Calculated properties

LaZnSn (P63/mmc), Ba substituting for La (site 1 of 2), 1 in 12 by DFT-PBEsol => density of states within about 0.4 eV of the Fermi level 0.236 states/eV per atom
Al3Ga3N3P2As (P1, #1), SL with (m, n) = (2, 2) by MS-PBEl => density of states within about 0.4 eV of the Fermi level 0.027 states/eV per atom